Simulation summary

Formula; Symmetry; System; Theory; Result
CaY2Se4; Imma; absolute temperature 600 K; r2SCAN+rVV10; "a-axis phonon thermal conductivity κph 2.8 W m-1 K-1; κ_lat (b axis) 2.0 W m-1 K-1; phonon thermal conductivity parallel to c 2.2 W m-1 K-1"
Ga2Se2S; Cc; -; r2SCAN; "∂Eg/∂p 34.0 meV/GPa; computed band gap volume deformation potential -1.09 eV; computed direct band gap deformation potential ∂Eg,dir/∂ln V -0.96 eV; inverse volume compressibility 31.9 GPa"